Computed values

r2SCAN predicts that NbW (Cmmm) has a cell volume V (Z = 2) of 67.05 Å³ and a volume per atom of 16.76 Å³.
EAM (force field) predicts that MoAl2 (P6_422) has a conventional cell volume of 147.1 Å³, a number of atoms in the cell of 9 and a volume per atom of 16.34 Å³.